DFT results

Within r2SCAN, harmonic, at constant volume, GeRu3Sc3Si2 (P-62m) (element: Ge) is found to have a harmonic vibrational heat capacity at 298 K calculated with r2SCAN of 201.6 J/(mol K).